{"formula": "VPtAl", "sg": "F4̄3m, no. 216", "xc": "HSE", "calculated min. direct gap [eV]": 0.87}